With M06-SX, we obtain for CsNbO₄Rb₂ [I4̄2m, No. 121] (+4.5% shear, axes [001] and [100]) a calculated electronic band gap of 5.03 eV.
With PBEsol+DMFT, we obtain for CGaTi₂ [R3m, No. 160] a largest long-lived d-shell local moment in the paramagnetic state of 0.059 μB, a maximum instantaneous local moment of a d shell of 1.562 μB and a mass enhancement m*/m of 1.101.
With r2SCAN with HSE06 band edges, we obtain for N on Se's site in FeSbSe [P21/c] (in the growth that favours it most) a ΔH_f (E_F = E_VBM + E_g/2) of 2.27 eV.
With r2SCAN+rVV10, we obtain for α-SeSn a phonon cutoff frequency of 193 1/cm, a phonon band center of 107 1/cm, a Debye temperature from the mean phonon frequency of 206 K, a largest phonon DOS gap of 18 1/cm, a ZPE of 19.9 meV/atom and a c_v at 298 K of 0.246 J/g·K. As measured, it has a Debye temperature of 142 K (Pnma, 300 K, from elastic constants, from measured mean sound velocity, ultrasonic pulse-echo).
Calculations on LiS₃SbSr [P2₁/c, No. 14] with DFT-r2SCAN yield a phonon cutoff frequency of 354 1/cm, a highest zone-center longitudinal optical phonon frequency of 354 1/cm, a phonon band center of 182 1/cm, a Debye temperature from the mean phonon frequency of 348 K, a largest phonon DOS gap of 12 1/cm and a ZPE of 33.8 meV/atom.
With r2SCAN+U, we obtain for O₇Sr₃TiV [I4mm, No. 107] a cell volume per atom of 12.8 Å3/atom.
With DFT-r2SCAN, we obtain for Au₃Cu₂In₃Pd [P6̄2m, No. 189] a ratio of absorption cross-section to particle volume for a small sphere suspended in water at wavelengths of 400 to 700 nm of 18 μm²/μm³ and a ratio of absorption cross-section to particle volume for a small sphere suspended in water at wavelengths of 700 to 1350 nm of 2.4 μm²/μm³.
Calculations on a (100) slab of Mo₅Nb₂Ta [I4/mmm, No. 139] (6.7 Å thick film) with r2SCAN+SOC yield a density of states N(E) averaged over approximately E_F ± 0.2 eV of 1.047 states/eV per atom.
With r2SCAN with HSE06 band edges, we obtain for Cr on Ga's site in Ga2O3 [Pbcn] a spectral width of the emission at room temperature (e⁻ capture, initial q = +1) of 0.68 eV.
With DFT-r2SCAN, we obtain for BaCu₂Ga₂ [I4/mmm, No. 139] a D(E_F) of 0.41 per eV per atom.
Calculations on ScCuSi [Pnma] (spin-orbit: if heavy) with DFT-r2SCAN yield an Allen-Dynes logarithmic average frequency ω_ln (r2SCAN, any SOC correction included) of 22.2 meV and a λ × mean-squared phonon energy from r2SCAN (SOC correction included, if any) of 147 meV².
Calculations on F₆Mn₄O [P4₂/nmc, No. 137] with r2SCAN+U yield an average vibrational frequency of the manganese atoms of 190 1/cm, an average vibrational frequency of the oxygen atoms of 425 1/cm and an average vibrational frequency of the fluorine atoms of 261 1/cm.
Calculations on Au₂Ba₃Sb₄Zn₂ [P3̄m1, No. 164] with r2SCAN+rVV10 yield a calculated electronic band gap of 0.00 eV.
With r2SCAN with HSE06 band edges, we obtain for V on Sn's site in Cu6Zn3Sn3Se4S8 [Cm] (site 2a at 0.67 0 0.84, in the growth that favours it most) a ΔH_f (E_F = E_VBM + E_g/2) of 1.12 eV.
With r2SCAN+U, we obtain for a neutral missing O atom in NiO₆TeTi [P4₂nm, No. 102] (under oxygen-rich conditions) an E_form of 2.85 eV.
Calculations on the δ-NbN(100)/LiF(100) interface with r2SCAN+rVV10 with HSE06 band edges (remark: this method failed a lab check: a barrier's change between two metals on one substrate) yield an n-type Schottky barrier height of 4.95 eV and a p-type Schottky barrier height of 6.90 eV.
With r2SCAN with HSE06 band edges, we obtain for the H interstitial in Ba₂N₃V [Cmce, No. 64] a charge-state transition level (+/-) referenced to the VBM of 1.91 eV and a charge-state transition level (+/-) under the CBM of 0.49 eV.
With DFT-PBEsol, we obtain for Al₅Co₄Cu [P4/mmm, No. 123] a density of states N(E) averaged over approximately E_F ± 0.2 eV of 0.420 states/eV per atom, a Voigt–Reuss–Hill shear modulus of 111.5 GPa, a modulus of elasticity (Hill average) of 276.8 GPa, a C11 of 296.0 GPa, a C12 of 120.3 GPa and a C13 of 128.1 GPa.
Calculations on a (010) slab of Ca₃Ge₂P₄ [P2₁/c, No. 14] (Ca₂P termination above P, from the bulk band edges) with DFT-r2SCAN yield a surface ionisation energy of 4.42 eV.
With BEEF-vdW, we obtain for Fe₆SiSn [R3̄m, No. 166] (remark: doubtful: it includes the strain energy of another functional's geometry) a ΔH_f of -0.07 eV per atom.
Calculations on F-43m InSb(111)A on P63/mmc Al5C3N(0001) with r2SCAN+rVV10 with HSE06 band edges yield a valence-band edge of InSb above that of Al₅C₃N of 1.54 eV and a conduction-band edge of InSb above that of Al₅C₃N of -0.68 eV.
Calculations on Ba₃MnNb₂O₉ [P3̄m1, No. 164] with r2SCAN+U yield a shear modulus of 77.4 GPa, a Young's modulus (Y) of 197 GPa, a transverse contraction ratio of 0.27, a ρ of 6.27 g/cm^3, a bulk modulus of 143 GPa and an A^U of 0.09. When Ba3MnNb2O9 (P-3m1) is measured, the density is 6.337 g/cm³ (perovskite, theoretical density from lattice constants).
Calculations on a (310) slab of Al₁₉Co₆ [C2/m, No. 12] (spin polarisation off) with DFT-r2SCAN yield an E_vac − E_F of 4.43 eV.
With MN12-SX, we obtain for Al₂S₄Te [C2/m, No. 12] (in the unit cell of In₂TeS₄) a calculated direct gap E_g,dir of 2.432 eV.